Computed values

Formula  Space group  Functional  Remark  Result
trigonal Tl2GeF6  P-3m1  PBE0  -  net moment m per formula unit 0.00 μ_B
L12 Fe3Pt  Pm-3m  WC  -  magnetic moment 8.17 μB/formula unit
trigonal CsYFe2O8  P-3m1  r2SCAN+U  -  total magnetic moment per formula unit 0.00 μB
monoclinic NaSiVO5  C2/c  DFT (r2SCAN)  -  magnetic moment 0.00 μB per formula unit
trigonal Hf2VS3Se3  P3m1  vdW-DF-C09  another spin order may be lower  magnetic moment 1.10 μB/formula unit
rhombohedral Y3SbS6  R-3  r2SCAN+rVV10  -  magnetic moment per formula unit 0.00 μB
cubic Mn5Pt3Sb4  P-43m  DFT (PBE)  -  magnetic moment 13.02 μB per formula unit
triclinic CaMn16O32  P1  r2SCAN+U  -  M_tot 0.00 μB per formula unit